At the r²SCAN level, defect chalcopyrite cobalt thiogallate (600 K) shows a third-order force as a percentage of the second-order force for classical thermal displacements of 25, a % of heat-carrying phonon scattering from 4ph processes of 12 and a tunnelling contribution as a percentage of thermal conductivity of 1.